Calculated properties

When tetragonal Na₈GdGa₅Ge₆O₂₄(BH₄)₂ (#81) is calculated with r²SCAN (remark: the magnetic order is undecided), the magnetic moment is 7.00 μB per formula unit.
We ran r²SCAN on cubic Rh₂CuGa (#225) and found that its magnetic moment is 0.00 μB per formula unit.
When TlI (I41md) is calculated with r²SCAN+rVV10, the magnetic moment is 0.00 μB per formula unit.
When orthorhombic CrNbS₂Cl₄ (#43) is calculated with PBE, the net magnetic moment is 0.00 μB per formula unit.
When trigonal BaZnSb (#156) is calculated with r²SCAN+rVV10, the magnetic moment per formula unit is 0.00 μB.
When PbBiMnO6 (P-31c) is calculated with r²SCAN, the magnetic moment is 0.00 μB/formula unit.
When Co2CrGe (Fm-3m) is calculated with r²SCAN+rVV10, the total spin moment is 4.0 μB/formula unit.
When Sr2CaRuO6 (I4/m) is calculated with r²SCAN (remark: other calculations of this phase find no net moment), the magnetic moment per formula unit is 2.0 μB.
When orthorhombic K₃CdTl₅ (#63) is calculated with r²SCAN+rVV10, the total spin moment is 0.00 μB/formula unit.
We ran HSE06 on perovskite RbMnF3 (Pm-3m) (remark: in its own antiferromagnetic order) and found that its magnetic moment is 0.00 μB/formula unit.
When orthorhombic Tl₂NiTe₂ (#55) is calculated with r²SCAN+rVV10, the magnetic moment is 0.00 μB/formula unit.
We ran PBE on rhombohedral Y₄Fe₃Rh₆Si₅ (#166) (remark: another spin order may be lower) and found that its magnetic moment per formula unit is 2.43 μB.